DFT results

Calculations on Cr2Fe5 in I4/mmm with v2-sregTM (remark: other calculations of this phase find no net moment) yield a total spin moment per formula unit of 10.87 μB.

Calculations on CaAu4Sn12 in Im-3 with r²SCAN yield a total magnetic moment of 0.00 μB/formula unit.

Calculations on Mg3Ti2O6 in C2/m with r2SCAN+U yield a net magnetic moment of 0.00 μB per formula unit.

With r2SCAN+rVV10, we obtain for the potassium lithium beryllium fluoride KLiBe2F6 in I-42d a magnetic moment of 0.00 μB/formula unit.

With r²SCAN, we obtain for La(CN2)Cl in P21/m a net moment of 0.00 μB/formula unit.

Calculations on the magnesium gallium tin phosphide MgGa2SnP4 in I-4 with r²SCAN yield a total spin moment per formula unit of 0.00 μB.

With HSE06, we obtain for BaSrFeBiO6 in F-43m (remark: not the ground state) a total magnetic moment of 3.12 μB per formula unit.

With r2SCAN+rVV10, we obtain for the lithium thallium zinc selenide LiTlZn2Se4 in I-42m a magnetic moment per formula unit of 0.00 μB.

Calculations on fluorite-type copper dialuminide with r²SCAN yield a magnetic moment of 0.00 μB/formula unit.

Calculations on LiSrCuCl5F in P1 with PBEsol (remark: another spin order may be lower) yield a total magnetic moment of 1.99 μB/formula unit.

Calculations on the copper iron chromium oxide Cu3Fe2CrO6 in C2/m with r2SCAN+U yield a total spin moment per formula unit of 0.00 μB.

With r2SCAN+U, we obtain for LiZnCr(PO4)2 in P3 (remark: the magnetic order is undecided) a total spin moment of 3.00 μB per formula unit.

With r²SCAN, we obtain for intermetallic ZrTi3Fe2 in P4/mmm a net magnetic moment of 0.39 μB/formula unit.

With r²SCAN, we obtain for SrCaF4 in Cmc21 a net magnetic moment of 0.00 μB per formula unit.

With PBEsol, we obtain for Cu4Ni2SiGeO10 in Cm (remark: doubtful: a reported test of magnetic order or of stability may not show what is said of it; another spin order may be lower) a net moment of 4.08 μB per formula unit.

With r²SCAN, we obtain for intermetallic LaNi2In in Pmma a total magnetic moment of 0.00 μB/formula unit.

With PW91, we obtain for MnNi6Pt in P4/mmm (remark: doubtful; another spin order may be lower) a magnetic moment of 6.40 μB per formula unit.

With PBE, we obtain for the titanium nickel oxide Ti3Ni3O8 in R-3m (remark: another spin order may be lower) a net magnetic moment of 4.00 μB/formula unit.

With PBEsol, we obtain for Co2NiSn in F-43m (remark: another spin order may be lower) a net magnetic moment of 2.67 μB/formula unit.

Calculations on the magnesium gallium fluoride MgGaF3 in Pm-3m with rev-vdW-DF2 yield a net magnetic moment per formula unit of 0.00 μB.

Calculations on the iron iridium boride FeIrB in Fdd2 with r²SCAN yield a total spin moment of 2.90 μB/formula unit.

Calculations on X2-scandium oxyorthosilicate in C2/c with r²SCAN yield a total magnetic moment per formula unit of 0.00 μB.

Calculations on the cerium actinium scandium oxide CeAcSc2O6 in Pmc21 with r2SCAN+U (remark: the magnetic order is undecided) yield a net moment per formula unit of 1.0 μB.

With r2SCAN+rVV10, we obtain for B2 YMg a magnetic moment of 0.00 μB per formula unit.

Calculations on the beryllium niobium oxide Be2Nb2O7 in P-1 with PBEsol yield a magnetic moment of 0.00 μB per formula unit.

Calculations on the scandium tin oxide Sc2SnO5 in Cmc21 with r²SCAN yield a net magnetic moment of 0.00 μB per formula unit.

Calculations on the cobalt iron telluride CoFe2Te3 in Imm2 with r²SCAN yield a total magnetic moment of 0.00 μB/formula unit.

With rev-vdW-DF2, we obtain for GeSb2B6N6Te in P3 a net magnetic moment of 0.00 μB/formula unit.

Calculations on the calcium yttrium arsenide CaY5As4 in P-3m1 with r²SCAN yield a magnetic moment of 0.00 μB/formula unit.

With r²SCAN, we obtain for intermetallic V2RuPt in C2/m a magnetic moment of 0.00 μB/formula unit.

Calculations on intermetallic LiMgAg3 in P21/m with r²SCAN yield a magnetic moment of 0.00 μB/formula unit.

Calculations on CoGa2O4 (cobalt gallate) in Imma with AM05 (remark: in its own antiferromagnetic order) yield a magnetic moment of 0.00 μB/formula unit.